Calculated properties

At the r2SCAN level, LiHg₃ [P6₃/mmc] shows an average net Bader charge per Li atom of 0.89 e and an average net Bader charge per Hg atom of -0.30 e.
At the r2SCAN+rVV10 level, AuSb₂Xe₂F₁₂ [P1̄] shows an average net Bader charge per Au atom of 0.93 e, an average net Bader charge per Sb atom of 3.38 e, an average net Bader charge per Xe atom of 0.37 e and an average net Bader charge per F atom of -0.70 e.
According to r2SCAN, V₂Ir₃Pt [Cmmm] has an average net Bader charge per V atom of 1.31 e, an average net Bader charge per Ir atom of -0.68 e and an average net Bader charge per Pt atom of -0.56 e.
According to r2SCAN, NiMn₃Cr₈S₁₆ [R3m] has an average net Bader charge per Ni atom of 0.83 e, an average net Bader charge per Mn atom of 1.25 e, an average net Bader charge per Cr atom of 1.42 e and an average net Bader charge per S atom of -1.00 e.
According to r2SCAN, Ca2Pt3Ga4Si [P-4m2] has an average net Bader charge per Ca atom of 1.44 e, an average net Bader charge per Pt atom of -1.41 e, an average net Bader charge per Ga atom of 0.39 e and an average net Bader charge per Si atom of -0.20 e.
At the r2SCAN+rVV10 level, C₇H₁₁NO₃S [Cc] shows an average net Bader charge per C atom of 0.19 e, an average net Bader charge per H atom of 0.06 e, an average net Bader charge per O atom of -1.26 e, an average net Bader charge per N atom of -1.33 e and an average net Bader charge per S atom of 3.08 e.
According to r2SCAN, CaTiNi₂ [P4/mmm] has an average net Bader charge per Ca atom of 1.23 e, an average net Bader charge per Ti atom of 1.34 e and an average net Bader charge per Ni atom of -1.28 e.
According to r2SCAN+rVV10, C₂₀H₁₂N₆O₂ [P2₁/c] has an average net Bader charge per C atom of 0.33 e, an average net Bader charge per H atom of 0.10 e, an average net Bader charge per O atom of -1.14 e and an average net Bader charge per N atom of -0.93 e.
At the r2SCAN level, Ba₃Zn₉Al₂ [Immm] shows an average net Bader charge per Ba atom of 1.17 e, an average net Bader charge per Zn atom of -0.50 e and an average net Bader charge per Al atom of 0.51 e.
At the r2SCAN level, CrRu₅Ir₆ [Cmmm] shows an average net Bader charge per Cr atom of 1.06 e, an average net Bader charge per Ru atom of 0.23 e and an average net Bader charge per Ir atom of -0.37 e.
According to r2SCAN, MgZr₇ [Fm3̄m] has an average net Bader charge per Mg atom of 1.39 e and an average net Bader charge per Zr atom of -0.20 e.
At the r2SCAN level, AgSn [Cmcm] shows an average net Bader charge per Ag atom of -0.27 e and an average net Bader charge per Sn atom of 0.27 e.
At the r2SCAN level, TiFeAl₅ [P4/mmm] shows an average net Bader charge per Ti atom of 1.01 e, an average net Bader charge per Fe atom of -3.88 e and an average net Bader charge per Al atom of 0.57 e.
According to r2SCAN, Ni₁₄CuAs [Amm2] has an average net Bader charge per Ni atom of 0.01 e, an average net Bader charge per Cu atom of 0.09 e and an average net Bader charge per As atom of -0.19 e.
According to r2SCAN+rVV10, Na₂SrI₄ [Imma] has an average net Bader charge per Na atom of 0.87 e, an average net Bader charge per Sr atom of 1.55 e and an average net Bader charge per I atom of -0.82 e.
At the r2SCAN+rVV10 level, Rb₂CuFeSe₄ [Fddd] shows an average net Bader charge per Rb atom of 0.80 e, an average net Bader charge per Cu atom of 0.45 e, an average net Bader charge per Fe atom of 0.89 e and an average net Bader charge per Se atom of -0.74 e.
At the r2SCAN level, YInSn2 [P4/mmm] shows an average net Bader charge per Y atom of 1.54 e, an average net Bader charge per In atom of -0.29 e and an average net Bader charge per Sn atom of -0.63 e.
At the r2SCAN+U level, Ge₂VO₆ [C2/c] shows an average net Bader charge per Ge atom of 2.54 e, an average net Bader charge per V atom of 2.26 e and an average net Bader charge per O atom of -1.22 e.
According to r2SCAN, Hf₇As₄ [C2/m] has an average net Bader charge per Hf atom of 1.04 e and an average net Bader charge per As atom of -1.83 e.
At the r2SCAN level, NiZn₁₅ [P6̄m2] shows an average net Bader charge per Ni atom of -0.30 e and an average net Bader charge per Zn atom of 0.02 e.
At the r2SCAN level, Yb₆IrO₁₂ [R3̄] shows an average net Bader charge per Yb atom of 2.15 e, an average net Bader charge per Ir atom of 2.27 e and an average net Bader charge per O atom of -1.27 e.
According to r2SCAN, CoMn₂S₄ [Fd3̄m] has an average net Bader charge per Co atom of 0.88 e, an average net Bader charge per Mn atom of 1.33 e and an average net Bader charge per S atom of -0.88 e.
At the r2SCAN+rVV10 level, C₃H₆LiO₇P [P1̄] shows an average net Bader charge per Li atom of 0.91 e, an average net Bader charge per H atom of 0.47 e, an average net Bader charge per C atom of 0.73 e, an average net Bader charge per P atom of 3.87 e and an average net Bader charge per O atom of -1.40 e.
At the r2SCAN+U level, Ba2CuUO6 [I4/mmm] shows an average net Bader charge per Ba atom of 1.61 e, an average net Bader charge per Cu atom of 1.23 e, an average net Bader charge per U atom of 2.87 e and an average net Bader charge per O atom of -1.22 e.
According to r2SCAN, MgFeRh₄Al₂ [P4/mmm] has an average net Bader charge per Mg atom of 1.61 e, an average net Bader charge per Fe atom of 0.73 e, an average net Bader charge per Rh atom of -1.55 e and an average net Bader charge per Al atom of 1.92 e.
According to r2SCAN, Y₃Ni₈Zn [R3m] has an average net Bader charge per Y atom of 1.54 e, an average net Bader charge per Ni atom of -0.58 e and an average net Bader charge per Zn atom of 0.02 e.
At the r2SCAN+rVV10 level, MnFeSb₆ [C2/m] shows an average net Bader charge per Mn atom of 0.55 e, an average net Bader charge per Fe atom of -0.08 e and an average net Bader charge per Sb atom of -0.08 e.
At the r2SCAN+rVV10 level, FrPaS3 [Pm-3m] shows an average net Bader charge per Fr atom of 0.82 e, an average net Bader charge per Pa atom of 2.35 e and an average net Bader charge per S atom of -1.06 e.
According to r2SCAN+rVV10, C21H14N2O3 [P-1] has an average net Bader charge per C atom of 0.24 e, an average net Bader charge per H atom of 0.07 e, an average net Bader charge per O atom of -1.19 e and an average net Bader charge per N atom of -1.26 e.
According to r2SCAN, YSc2Ga2 [P4/mbm] has an average net Bader charge per Y atom of 1.11 e, an average net Bader charge per Sc atom of 1.38 e and an average net Bader charge per Ga atom of -1.93 e.
According to r2SCAN+U, RaCeBr₄ [C2/c] has an average net Bader charge per Ra atom of 1.62 e, an average net Bader charge per Ce atom of 1.48 e and an average net Bader charge per Br atom of -0.78 e.
According to r2SCAN, Na₂ZnAlF₇ [Imma] has an average net Bader charge per Na atom of 0.92 e, an average net Bader charge per Zn atom of 1.53 e, an average net Bader charge per Al atom of 2.64 e and an average net Bader charge per F atom of -0.86 e.